| compound | symmetry | method | volume of the unit cell [Å³] | number of formula units Z |
|---|---|---|---|---|
| KMo₂Cl₅F₂ | C2 | r²SCAN | 447.2 | 2 |